According to DFT (r2SCAN), the Fe-Co-Rh compound Fe2CoRh (space group P4/mmm) has a Fe 3d electron count per atom (filled states) of 6.5, an iron 3d band centre (filled states only, Fermi level at zero) of -3.83 eV, a Co 3d electron count per atom (filled states) of 7.8, a cobalt 3d band centre (filled states only, Fermi level at zero) of -3.08 eV, a Rh 4d electron count per atom (filled states) of 8.4 and a rhodium 4d band centre (filled states only, Fermi level at zero) of -3.33 eV.